With r2SCAN with HSE06 band edges, we obtain for antisite Ag on the Zn sublattice in kesterite Ag2ZnSiSe4 (growth conditions giving the lowest defect formation energy) a ΔHf (EF = E_VBM + Eg/2) of 0.15 eV.
Calculations on IrCuZn (P3m1) with r²SCAN yield a 450 nm reflectance of 63 %, a 550 nm reflectance of 64 %, a 633 nm reflectance of 63 % and a 650 nm reflectance of 62 %.
With r2SCAN+rVV10, we obtain for a-Te0.56Ge0.24In0.2 (remark: a learned potential made the glass; this method failed its lab check; its conductivities tend to be low) a kAF (T = 600 K) of 0.156 W m-1 K-1.
Calculations on monoclinic lithium propionate (#14) with r2SCAN+rVV10 yield a bandgap pressure coefficient αP of 24.7 meV/GPa, a calculated volume deformation potential of the band gap aV of -0.34 eV, a calculated logarithmic volume derivative of the minimum direct bandgap of -0.34 eV and a hydrostatic bulk modulus of 13.6 GPa.
Calculations on trigonal Na8BaSr3 (#156) with r²SCAN yield an average QTAIM charge of Ba of 0.52 e.
Calculations on triclinic Sr4PbPt4O11 (#2) with r²SCAN yield an elastic constant C24 of -7.7 GPa, an elastic constant C25 of -1.6 GPa, an elastic constant C26 of -4.8 GPa, an elastic constant C34 of 1.9 GPa, an elastic constant C35 of -5.8 GPa and an elastic constant C36 of -0.1 GPa.
Calculations on CsKCl6 (P2/m) with r2SCAN+rVV10 shifted to the HSE06 gap yield a zero-frequency electronic refractive index of 1.96, an optical dielectric constant of 3.86, a n at 589 nm of 2.06, a birefringence Δn at long wavelengths of 0.938, a birefringence Δn at 589 nm of 1.120 and an optical absorption edge at 1 μm⁻¹ (direct transitions only) of 3.74 eV.
Calculations on a neutral missing O atom in triclinic tetravanadium heptoxide (#2) (Wyckoff 2i, x = 0.4, y = 0.53, z = 0.85, oxygen-rich growth) with r2SCAN+U yield a formation enthalpy of 4.5 eV.
With r²SCAN, we obtain for monoclinic Ta5W2 (#12) (-1% equibiaxial strain in (001)) a N(E) within ~0.2 eV of EF of 0.870 states/eV per atom, a strain energy per atom of 4.136 meV atom⁻¹ and an average in-plane normal stress (+ tensile, − compressive) of -3.822 GPa.
With LDA, we obtain for monoclinic In2AlGaS4 (#8) (-0.5% equibiaxial strain in (010)) a calculated band gap Eg of 1.0 eV.
Calculations on Cu4Zn3Si (R-3m) with r²SCAN yield a √⟨v_F²⟩ of 13.28 10⁵ m/s, an unscreened plasma frequency along a of 8.12 eV, a plasma frequency for light polarized along b of 8.12 eV and a Drude plasma frequency for E ∥ c of 7.89 eV.
With LDA, we obtain for Y2Hf2Co3 (R-3m) a calculated band gap Eg of 0.0 eV.
Calculations on the orthorhombic Y3Cu4Sn4(001) surface (#71) (YSn2-terminated, with Y beneath) with r²SCAN yield a work function φ of 4.4 eV.
With r²SCAN, we obtain for hexagonal Mg2IrSb (#194) a density of states at the Fermi level with spin-orbit coupling of 0.21 per eV per atom.
With r²SCAN, we obtain for monoclinic FeRuAl2 (#10) a relative change in magnetic moment per unit volumetric strain, (dM/M)/(dV/V) of 1.41 and a hydrostatic bulk modulus of 159 GPa.
Calculations on Ba2NiFe10Sn2O22 (P-3m1) (at 600 K) with r2SCAN+U yield an a-axis κph within one 100 nm crystallite of 2.5 W m-1 K-1, a phonon thermal conductivity in the b direction inside one 100 nm grain of 2.5 W m-1 K-1 and an intragranular κ_lat along the c axis (grain size 100 nm) of 1.4 W m-1 K-1.
Calculations on Ba3Pd2Bi3 (Cmcm) with r2SCAN+rVV10 yield a density of states at the Fermi level with spin-orbit coupling of 0.36 per eV per atom.
Calculations on monoclinic C4H4O4Br2 (#15) with r2SCAN+rVV10 shifted to the HSE06 gap yield a zero-frequency electronic refractive index of 1.73, an optical dielectric constant of 3.00, a n at 589 nm of 1.76, a birefringence Δn at long wavelengths of 0.181, a birefringence Δn at 589 nm of 0.201 and a constringence of 40.
With r2SCAN+rVV10 with HSE06 band edges, we obtain for the W(111)–single-layer GeSe interface (remark: the sheet didn't stay whole; this method failed a lab check: a barrier's change between two contacts, against spectra) an n-type barrier height of 1.12 eV and a p-type barrier height of 0.747 eV.
With r²SCAN, we obtain for monoclinic La3Al2Ge4 (#12) a plasma energy ħω_p of 3.70 eV, a square root of the mean-square Fermi velocity of 5.69 ×10⁵ m/s, a bulk resistivity × electron mean free path of 21.5 ×10⁻¹⁶ Ω m², a lowest plasma frequency ωp of 2.92 eV, a maximum plasma energy ħω_p of 4.04 eV and a resistivity–mean free path product along the best axis of 18.1 ×10⁻¹⁶ Ω m².
Calculations on Ti3Zn2Ga (P-3m1) with GGA-PBEsol yield a ρλ figure of merit for c-axis transport of 13.61 10⁻¹⁶ Ω m².
With r2SCAN+U, we obtain for monoclinic BaMo2O2(P2O7)2 (#14) (remark: without LO-TO splitting) a top zone-centre optical mode of 1254 cm⁻¹.
Calculations on monoclinic Ba4B8TeO19 (#9) with r²SCAN yield an E_above_hull of 0.0 meV atom⁻¹, an E_coh of 6.27 eV atom⁻¹, a density of 4.84 g/cm^3 and an energy of formation including the spin-orbit interaction of -2.710 eV atom⁻¹.
With r2SCAN+rVV10, we obtain for amorphous indium tin zinc oxide (Sn/(In+Sn+Zn) = 0.24, Zn/(In+Sn+Zn) = 0.2) (remark: a learned potential made the glass) a density of 6.65 g/cm^3.
With r²SCAN, we obtain for Rh2MnIn (P4/mmm) an EFG tensor eigenvalue Vzz for In of 3.38 ×10²¹ V/m², an EFG asymmetry (In) of 0.00, an In quadrupolar coupling constant CQ (absolute value) of 63.1 MHz and a highest nuclear quadrupole resonance frequency of indium of 10.5 MHz.
With r²SCAN, we obtain for monoclinic LaAuGa4 (#11) an unscreened plasma energy of the conduction electrons of 4.48 eV, a lowest bare plasma energy over all polarisations of 4.17 eV, a position of the lowest plasmon resonance of 13.19 eV, a −Re(ε)/Im(ε) at a wavelength of 633 nm of 0.39, a solar-weighted absorptance of an optically thick sample of 31 % and a fraction of daylight transmitted by a 10-nm-thick film of 18 %.
With r2SCAN+SOC, we obtain for hole carriers in triclinic Hf7ZrO16 (#2) a S (900 K, doping 1e+18 cm⁻³) of 775 μV K⁻¹, a S (900 K, doping 1e+19 cm⁻³) of 577 μV K⁻¹, a S (900 K, doping 1e+20 cm⁻³) of 378 μV K⁻¹ and a S (900 K, doping 1e+21 cm⁻³) of 181 μV K⁻¹.
Calculations on tetragonal Pa2MgIr2 (#127) with r²SCAN yield an E_f of -0.8 eV atom⁻¹.
Calculations on orthorhombic SrCaMgSbAs (#36) (calculated at 300 K) with r2SCAN+rVV10 yield a frequency ω at which the normalized cumulative κL reaches 50% of 44 cm⁻¹ and a frequency ω at which the normalized cumulative κL reaches 90% of 115 cm⁻¹.
With r²SCAN, we obtain for Zr2Al3C4 (P63/mmc) a wavelength of the reflectance dip of 420 nm and a reflectivity at the dip of 24 %.
Calculations on a-Te0.5As0.31Se0.19 with r2SCAN+rVV10 (remark: a learned potential made the glass) yield a density of 5.21 g/cm^3.
With r²SCAN, we obtain for orthorhombic CaPd2Au5 (#55) an unscreened plasma energy of the conduction electrons of 4.78 eV, a lowest bare plasma energy over all polarisations of 4.33 eV, a −Re(ε)/Im(ε) at a wavelength of 633 nm of 0.37, a solar-weighted absorptance of an optically thick sample of 37 %, a fraction of daylight transmitted by a 10-nm-thick film of 31 % and a hyperbolic window width of 0.00 eV.